First-principles data

GaZn$_{2}$AuSr (No. 44) was studied in r2SCAN, where its reflection dip wavelength λ$_{dip}$ equals 580 nm and its reflectivity at the dip wavelength equals 66 %.

Pt$_{3}$Se$_{4}$ (No. 227) was studied in r2SCAN, where its reflection dip wavelength λ$_{dip}$ equals 390 nm and its reflectivity at the dip wavelength equals 33 %.

Zr2PdCu2 (P4/mbm) was studied in r2SCAN, where its reflection dip wavelength λ$_{dip}$ equals 520 nm and its reflectivity at the dip wavelength equals 41 %.

CaInSe2 (P4/mmm) was studied in r2SCAN+rVV10, where its reflection dip wavelength λ$_{dip}$ equals 720 nm and its reflectivity at the dip wavelength equals 5 %.

Rh7Zn (Fm-3m) was studied in r2SCAN, where its reflection dip wavelength λ$_{dip}$ equals 390 nm and its reflectivity at the dip wavelength equals 67 %.

Within r2SCAN, CaAu2 (P6/mmm) is found to have a reflection dip wavelength λ$_{dip}$ of 410 nm and a reflectivity at the dip wavelength of 35 %.

Ga$_{3}$IrCa$_{3}$Ge$_{2}$ (No. 189) was studied in r2SCAN, where its reflection dip wavelength λ$_{dip}$ equals 400 nm and its reflectivity at the dip wavelength equals 43 %.

Within r2SCAN, AlGa$_{6}$Zn$_{5}$ (No. 12) is found to have a reflection dip wavelength λ$_{dip}$ of 690 nm and a reflectivity at the dip wavelength of 75 %.

SnAlMg$_{2}$ (No. 139) was studied in r2SCAN, where its reflection dip wavelength λ$_{dip}$ equals 740 nm and its reflectivity at the dip wavelength equals 67 %.

Within r2SCAN+rVV10, Sr3BiSe4 (I4/mmm) is found to have a reflection dip wavelength λ$_{dip}$ of 530 nm and a reflectivity at the dip wavelength of 9 %.

Ga$_{3}$RhRu$_{2}$ (No. 65) was studied in r2SCAN, where its reflection dip wavelength λ$_{dip}$ equals 650 nm and its reflectivity at the dip wavelength equals 35 %.

Y$_{6}$PTe$_{3}$Se$_{2}$ (No. 12) was studied in r2SCAN+rVV10, where its reflection dip wavelength λ$_{dip}$ equals 410 nm and its reflectivity at the dip wavelength equals 19 %.

Sn$_{2}$AlCa (No. 139) was studied in r2SCAN, where its reflection dip wavelength λ$_{dip}$ equals 610 nm and its reflectivity at the dip wavelength equals 50 %.

Cd$_{2}$Ag$_{3}$Ba (No. 191) was studied in r2SCAN, where its reflection dip wavelength λ$_{dip}$ equals 550 nm and its reflectivity at the dip wavelength equals 63 %.

Cu$_{2}$Mg$_{2}$Ge (No. 15) was studied in r2SCAN, where its reflection dip wavelength λ$_{dip}$ equals 610 nm and its reflectivity at the dip wavelength equals 57 %.

Cu$_{2}$LiP$_{2}$ (No. 139) was studied in r2SCAN, where its reflection dip wavelength λ$_{dip}$ equals 740 nm and its reflectivity at the dip wavelength equals 16 %.

CuPtSrSb$_{2}$ (No. 129) was studied in r2SCAN, where its reflection dip wavelength λ$_{dip}$ equals 570 nm and its reflectivity at the dip wavelength equals 30 %.

Within r2SCAN, IrLa$_{2}$Ca (No. 166) is found to have a reflection dip wavelength λ$_{dip}$ of 440 nm and a reflectivity at the dip wavelength of 29 %.

FeN$_{2}$Se$_{2}$ (No. 12) was studied in r2SCAN+rVV10, where its reflection dip wavelength λ$_{dip}$ equals 540 nm and its reflectivity at the dip wavelength equals 26 %.

Pd$_{2}$Sc$_{5}$As (No. 140) was studied in r2SCAN, where its reflection dip wavelength λ$_{dip}$ equals 420 nm and its reflectivity at the dip wavelength equals 34 %.

Within r2SCAN, IrTi$_{6}$Te$_{2}$ (No. 189) is found to have a reflection dip wavelength λ$_{dip}$ of 490 nm and a reflectivity at the dip wavelength of 50 %.

Within r2SCAN, Ru$_{5}$MgY$_{2}$B$_{2}$ (No. 127) is found to have a reflection dip wavelength λ$_{dip}$ of 480 nm and a reflectivity at the dip wavelength of 38 %.

AgPdCaBa (No. 160) was studied in r2SCAN, where its reflection dip wavelength λ$_{dip}$ equals 510 nm and its reflectivity at the dip wavelength equals 43 %.

Within r2SCAN, Bi$_{2}$CaTeO$_{8}$ (No. 65) is found to have a reflection dip wavelength λ$_{dip}$ of 730 nm and a reflectivity at the dip wavelength of 10 %.

Within r2SCAN, Al$_{3}$AgY (No. 107) is found to have a reflection dip wavelength λ$_{dip}$ of 500 nm and a reflectivity at the dip wavelength of 56 %.

Pt$_{4}$La$_{3}$Si$_{2}$ (No. 12) was studied in r2SCAN, where its reflection dip wavelength λ$_{dip}$ equals 470 nm and its reflectivity at the dip wavelength equals 37 %.

Within r2SCAN, In$_{5}$Ir$_{2}$Sr (No. 71) is found to have a reflection dip wavelength λ$_{dip}$ of 700 nm and a reflectivity at the dip wavelength of 54 %.

Within r2SCAN, La2Ga3Al5 (P-4m2) is found to have a reflection dip wavelength λ$_{dip}$ of 500 nm and a reflectivity at the dip wavelength of 57 %.

NiPS (No. 14) was studied in r2SCAN, where its reflection dip wavelength λ$_{dip}$ equals 400 nm and its reflectivity at the dip wavelength equals 41 %.

Within r2SCAN, GaIr$_{2}$Y$_{2}$ (No. 71) is found to have a reflection dip wavelength λ$_{dip}$ of 500 nm and a reflectivity at the dip wavelength of 39 %.

cubic Laves phase Cr$_{2}$Nb was studied in r2SCAN, where its reflection dip wavelength λ$_{dip}$ equals 410 nm and its reflectivity at the dip wavelength equals 55 %.

Within r2SCAN, YPdPtAl (P-3m1) is found to have a reflection dip wavelength λ$_{dip}$ of 490 nm and a reflectivity at the dip wavelength of 37 %.